First-principles data

r²SCAN+rVV10 gives C₄H₇LiO₂ (P2₁/c, No. 14) an elastic constant (C11) of 22.7 GPa, an elastic constant (C12) of 9.4 GPa, an elastic constant (C13) of 10.7 GPa, an elastic constant (C22) of 28.9 GPa, an elastic constant (C23) of 10.3 GPa and an elastic constant (C33) of 15.7 GPa.

r2SCAN meta-GGA gives ZnGeAs₂ (zinc germanium arsenide) (R3m, No. 160) an elastic constant (C11) of 115 GPa, an elastic constant (C12) of 57.3 GPa, an elastic constant (C13) of 29.6 GPa, an elastic constant (C33) of 126 GPa, an elastic constant (C44) of 32.6 GPa and an elastic constant (C14) of -8.0 GPa.

r2SCAN meta-GGA gives Ca₃La₂O₁₄Sb₃ (C2/m, No. 12) an elastic constant (C11) of 218 GPa, an elastic constant (C12) of 91.0 GPa, an elastic constant (C13) of 80.8 GPa, an elastic constant (C22) of 269 GPa, an elastic constant (C23) of 83.5 GPa and an elastic constant (C33) of 277 GPa.

r2SCAN meta-GGA predicts that KO₁₂P₄Pr (C2/c, No. 15) has an elastic constant (C11) of 76.7 GPa, an elastic constant (C12) of 0.1 GPa, an elastic constant (C13) of 11.5 GPa, an elastic constant (C22) of 52.7 GPa, an elastic constant (C23) of 21.2 GPa and an elastic constant (C33) of 83.6 GPa.

r2SCAN meta-GGA gives MgPd₂Zn (P4/mmm, No. 123) an elastic constant (C11) of 201 GPa, an elastic constant (C12) of 75.4 GPa, an elastic constant (C13) of 110 GPa, an elastic constant (C33) of 149 GPa, an elastic constant (C44) of 77.1 GPa and an elastic constant (C66) of 53.5 GPa.

r²SCAN+U predicts that CoO₆TeZn₂ (C2/c, No. 15) has an elastic constant (C44) of 74.3 GPa, an elastic constant (C55) of 44.3 GPa, an elastic constant (C66) of 32.7 GPa, an elastic constant (C15) of -3.1 GPa, an elastic constant (C25) of 14.4 GPa and an elastic constant (C35) of -20.4 GPa.

r2SCAN meta-GGA gives Al₂Ca₃O₈Ti (P2₁, No. 4) an elastic constant (C46) of -1.9 GPa.

r²SCAN+rVV10 predicts that K₂PtTe₂ (Immm, No. 71) has an elastic constant (C11) of 93.7 GPa, an elastic constant (C12) of 20.8 GPa, an elastic constant (C13) of 10.3 GPa, an elastic constant (C22) of 42.8 GPa, an elastic constant (C23) of 13.9 GPa and an elastic constant (C33) of 44.0 GPa.